Computed values

We ran r2SCAN on orthorhombic Nd₄O₄Se₃ (Amm2, No. 38) (absolute temperature 300 K) and found that its median mean free path (MFP) of heat-conducting phonons is 21 nm, its κ-weighted median phonon speed is 2.3 km/s and its median τ of heat-carrying phonons is 10 ps. When orthorhombic K₂GeO₂S (Cmcm, No. 63) is calculated with r²SCAN+rVV10, the ΔE_f is -1.71 eV atom⁻¹. When rhombohedral BaIr₂O₆ (R3, No. 146) is calculated with r2SCAN, the absolute local spin moment on O including SOC is 0.05 μ_B. When tetragonal PaWO₄ (I4̄m2, No. 119) is calculated with r²SCAN+U, the total magnetic moment per atom is 0.00 μ_B/atom. We ran r²SCAN+rVV10 on the (031) surface of NaYAu2As2 (Pnnm) and found that its surface energy γ is 0.82 J m-2. When the (100) surface of Pb2ZrO4 (P42/mbc) is calculated with r2SCAN, the surface energy γ is 0.37 J m-2. We ran LDA on Si replacing Sn (SiSn) (next to 3 Au and 1 Sb) in orthorhombic Au₂Sn₂Sb (Cmc2₁, No. 36) (1 out of 12) (remark: doubtful: it includes the strain energy of another functional's geometry) and found that its substitution energy is 0.22 eV. When Ti(PO4)F (C2/c) (at 300 K) is calculated with r2SCAN, the κ-weighted median phonon group velocity for transport along the most conductive direction is 3.6 km/s and the τ_median of heat carriers along the axis of largest κ is 5.6 ps.